Calculated properties

Ag3LaO6 (C2/m)
functional: DFT (r2SCAN)
cell volume: 290.6 Å³
number of atoms in the cell: 20

AlB2-type MnB2 (P6/mmm)
functional: r2SCAN+D4
unit cell volume: 23.31 Å³
number of formula units Z: 1
volume per atom: 7.770 Å³

TlCs2As3P4 (Cc)
functional: r2SCAN+rVV10
unit cell volume (40 atoms): 1279 Å³
volume per atom: 31.97 Å³

LiAlSi (F-43m)
functional: DFT (r2SCAN)
volume of the conventional unit cell: 207.2 Å³
number of atoms in the cell: 12

KNd(CO3)2 (Pmn21)
functional: r2SCAN+rVV10
conventional cell volume: 529.6 Å³
number of formula units Z: 4

Pd4Co3 (C2/m)
functional: DFT (PBEsol)
volume of the conventional unit cell (14 atoms): 182.1 Å³

CuPd (P3m1)
functional: DFT (r2SCAN)
unit-cell volume (4 atoms): 53.49 Å³
volume per atom: 13.37 Å³

Ni2Ti (Fd-3m)
functional: DFT (PBEsol)
conventional cell volume (24 atoms): 290.0 Å³

Ga6B (C2/m)
functional: DFT (r2SCAN)
conventional cell volume (112 atoms): 1954 Å³

SnAgSr (Pnma)
functional: DFT (PBE)
unit cell volume: 333.1 Å³
number of atoms in the cell: 12

Ni2InSi2 (I4/mmm)
functional: DFT (LDA)
unit cell volume: 141.8 Å³
number of atoms in the cell: 10

AlBaLiSb2 (P2/m)
functional: DFT (PBE)
volume of the unit cell: 304.2 Å³
number of atoms in the cell: 10

In2S2Te (Cc)
functional: PET-OMat-S (machine-learned potential)
volume of the unit cell (Z = 4): 648.9 Å³

BeGeN2 (I-42d)
functional: DFT (r2SCAN)
cell volume V (16 atoms): 147.8 Å³

Pb11Si (P1)
functional: PET-OMat-S (machine-learned potential)
unit cell volume (Z = 1): 374.4 Å³

dinickel silicide (Ni2Si) (P-62m)
functional: DFT (PBEsol)
unit cell volume: 95.87 Å³
number of formula units Z: 3